{"formula": "Al4AsSe3", "sg": "I4/mmm", "xc": "LDA", "conventional cell volume (Z = 2) [Å³]": 301.4}
{"formula": "ordered Ga0.375Al0.625N", "sg": "#8", "xc": "PBEsol", "conventional cell volume [Å³]": 345.6, "number of atoms in the cell": 32}
{"formula": "MnAl2Te4", "sg": "#42", "xc": "PBEsol", "conventional cell volume (28 atoms) [Å³]": 843.9}
{"formula": "Ta4Ni5Ir3", "sg": "C2/m", "xc": "BEEF-vdW", "conventional cell volume [Å³]": 342.8, "number of formula units Z": 2}